Computed values

Cu$_2$CdSnTe$_3$Se (space group Cm)
functional: r2SCAN+rVV10
m* of holes at 15° from the normal to (100): 0.32 m0
hole effective mass at 15 degrees from the crystallographic c direction: 0.67 m0
hole effective mass along b: 1.3 m0

Ge (germanium), Mg$_\text{i}$
functional: HSE06
remark: further charges may be stable
(2+/+) double donor level above the valence band: 0.77 eV
(2+/+) double donor level below the conduction band: 0.00 eV
(+/0) donor level above the valence band: 0.77 eV
(+/0) donor level below the conduction band: 0.00 eV

FeCo$_2$Ni$_9$ (space group P4/mmm), under an applied pressure of 4 GPa
functional: MACE-MPA-0 (machine-learned potential)
average volume per atom: 10.8 Å^3/atom

2H-WS2 (space group P63/mmc), Nb on W's site next to a vacancy of S
functional: HSE06
remark: shallow levels aren't counted
energetically favoured charge state throughout the gap: -1 e

Fe3CoAl4 (space group P4/mmm)
functional: r2SCAN
heat of formation: -0.30 eV per atom

double perovskite Ba2YSbO6 (space group Fm-3m)
functional: HSE06
net magnetization: 0.00 μB/atom

BaTiMnP$_2$O (space group Pmmm), fixed BaTiMnAs$_2$O cell
functional: r2SCAN
mean nearest-neighbour (NN) spacing: 2.446 angstrom
mean bond length between the P site and its 4 nearest neighbours: 2.611 angstrom

ScTaV2O6 (space group R3)
functional: r2SCAN
magnetic ordering (Curie) temperature: 149 K
mean-field ordering temperature: 215 K
paramagnetic Curie–Weiss temperature: -256 K
magnon bandwidth W: 42 meV

CrPt$_5$ (space group P4/mmm)
functional: PBEsol
lowest zone-centre optic mode frequency (negative when imaginary): 52.68 1/cm

PrNiGe (space group Pnma)
functional: r2SCAN
second-order elastic constant C$_{44}$: 58.7 GPa
second-order elastic constant C$_{55}$: 46.6 GPa
second-order elastic constant C$_{66}$: 50.8 GPa

MnNi$_7$As$_2$(102) surface (space group I4/mmm)
functional: r2SCAN
surface energy σ: 1.60 J m-2

CsSn$_2$VBr$_8$ (space group P-1), Sn-119 Mossbauer data
functional: r2SCAN+rVV10
δ(Sn) relative to CaSnO$_3$ or SnO$_2$: 3.96 mm/s
QS(Sn): 0.58 mm/s
electric field gradient V$_{zz}$ at Sn: -6.94 ×10²¹ V/m²
EFG asymmetry parameter η at the Sn site: 0.15

Au$_3$Ga (space group I-4), nonmagnetic calculation
functional: r2SCAN
calculated density: 15.29 g/cm3
E$_{coh}$: 3.36 eV per atom
total density of states (TDOS) at E$_F$: 0.284 per eV per atom

TaCuAu$_4$ (space group P4/mmm)
functional: r2SCAN
electronic DOS at the Fermi energy: 0.45 per eV per atom

melt-quenched amorphous hafnium barium oxide (Hf$_{0.8}$Ba$_{0.2}$O$_{1.8}$)
functional: r2SCAN+rVV10
remark: a learned potential made the glass
site-averaged Ba Born charge: 2.84 e
site-averaged Hf Born charge: 4.79 e
site-averaged O Born charge: -2.44 e

Ta$_2$Ru$_6$B (space group Fm-3m)
functional: r2SCAN
number of 5d electrons per tantalum atom in filled states: 3.7
E$_F$-referenced center of mass of the occupied Ta 5d partial DOS: -2.70 eV
number of 4d electrons per ruthenium atom in filled states: 7.2
E$_F$-referenced center of mass of the occupied Ru 4d partial DOS: -2.73 eV
number of 2p electrons per boron atom in filled states: 2.4
E$_F$-referenced center of mass of the occupied B 2p partial DOS: -4.71 eV

hexagonal Zr(0001)/rhombohedral Bi$_2$GeTe$_4$(0001) interface
functional: r2SCAN+rVV10
shortest nearest-neighbor distance across the interface: 2.79 angstrom

C8H10N8O2 (space group P21/c)
functional: r2SCAN+rVV10
mean Bader basin volume V$_{Bader}$ of C: 9.1 Å^3
mean Bader basin volume V$_{Bader}$ of H: 3.5 Å^3
mean Bader basin volume V$_{Bader}$ of O: 19.9 Å^3
mean Bader basin volume V$_{Bader}$ of N: 13.0 Å^3

TlSe-type In$_{0.5}$Ga$_{0.5}$Te, under an applied pressure of 4 GPa
functional: HISS+SOC
computed VBM–CBM gap: 0.00 eV

Pb$_2$CuNpO$_6$ (space group C2/m)
functional: r2SCAN
net magnetization: 0.00 μB/atom

Sc$_4$As$_3$Se (space group Cmmm)
functional: r2SCAN
electrical resistivity of a square nanowire 8 nm wide at 300 K (r2SCAN, with any SOC correction): 32.2 uOhm cm
Drude relaxation time at 300 K (r2SCAN, with any spin-orbit correction): 20.3 fs
phonon-limited resistivity at 77 K from the Ziman formula (r2SCAN, including any spin-orbit correction): 1.69 uOhm cm
plasma frequency ω$_p$ (r²SCAN, with any spin-orbit correction): 3.83 eV
temperature coefficient of resistivity (TCR) due to electron-phonon scattering at 300 K: 0.386 % per K
r2SCAN electrical resistivity anisotropy ratio (max/min, including any SOC correction): 1.03

MgS (magnesium sulfide) (space group R3m), for T = 600 K
functional: r2SCAN
lattice thermal conductivity κ$_L$: 15 W/(m·K)
κ$_L$ (isotopically pure): 15 W/(m·K)
κ$_L$ at 100 nm grain size: 9.8 W/(m·K)
lattice thermal diffusivity (D$_{lat}$): 8.4 mm²/s
heat capacity at constant volume (C$_v$): 1.76 MJ/(m³ K)
anharmonic linewidth/frequency (heat-capacity-weighted, %): 1.9

LaHfBi3 (space group Pbcm)
functional: r2SCAN+rVV10
E$_F$-referenced center of mass of the occupied Bi 6s partial DOS: -10.81 eV
number of 6p electrons per bismuth atom in filled states: 3.4
E$_F$-referenced center of mass of the occupied Bi 6p partial DOS: -2.42 eV

PdSi$_3$P$_2$ (space group P1)
functional: r2SCAN
remark: signs depend on the cell's orientation
piezoelectric stress coefficient e$_{21}$: 0.07 C/m²
piezoelectric stress coefficient e$_{22}$: -0.62 C/m²
piezoelectric stress coefficient e$_{23}$: 0.09 C/m²
piezoelectric stress coefficient e$_{24}$: 0.13 C/m²
piezoelectric stress coefficient e$_{25}$: -0.02 C/m²
piezoelectric stress coefficient e$_{26}$: 0.13 C/m²